We ran DFT-PBEsol on SrCaRu2O6 [Amm2] (remark: doubtful: the k-mesh, or the interpolation on it, may be too coarse) and found that its magnetic moment is 0.13 μB per formula unit. We ran DFT-r2SCAN on B8La7Pt20 [I4/mmm, No. 139] and found that its magnetic moment is 0.00 μB per formula unit. We ran PBEsol+U on americium(III) oxychloride [P4/nmm, No. 129] and found that its magnetic moment is 6.0 μB per formula unit. When Co3Fe [P-6m2, No. 187] is calculated with DFT-r2SCAN, the magnetic moment is 8.05 μB per formula unit. When InGa3As4 [P-43m] is calculated with HSEsol, the magnetic moment is 0.00 μB per formula unit. When Cr2NbN2 [C2/m] is calculated with r2SCAN+rVV10, the magnetic moment is 0.00 μB per formula unit. When CuPbS3Y [Pnma, No. 62] is calculated with DFT-r2SCAN, the magnetic moment is 0.00 μB per formula unit. When LaYCo2Ni6B2 [P6/mmm] is calculated with DFT-PBEsol, the magnetic moment is 0.00 μB per formula unit. We ran PBEsol+SOC on Fe3NiO6 [Cmmm, No. 65] (remark: not the ground state) and found that its magnetic moment is 7.17 μB per formula unit. We ran DFT-r2SCAN on double perovskite strontium cobalt tungstate [I4/m, No. 87] (remark: not the ground state) and found that its magnetic moment is 3.0 μB per formula unit. When NaMn3O7 [R-3] is calculated with DFT-r2SCAN (remark: the magnetic order is undecided), the magnetic moment is 8.00 μB per formula unit. When YMn2B2 [I4/mmm] is calculated with DFT-PBEsol, the magnetic moment is 0.00 μB per formula unit.